DFT results

ScAgGa2 (P4/mmm, #123); MACE-MPA-0 (machine-learned potential); stiffness matrix element C44: 45.64 GPa; Poisson's ratio (Voigt–Reuss–Hill average): 0.294; longitudinal sound velocity v_l (polycrystalline): 4.330 km s⁻¹; v_t (polycrystal): 2.339 km s⁻¹; θ_D from elastic constants: 296.4 K
AuCuIn4 (P4/mmm, #123); SevenNet-l3i5 (machine-learned potential); stiffness matrix element C44: 11.46 GPa; Poisson's ratio (Voigt–Reuss–Hill average): 0.398; longitudinal sound velocity v_l (polycrystalline): 2.926 km s⁻¹; v_t (polycrystal): 1.205 km s⁻¹; θ_D from elastic constants: 141.8 K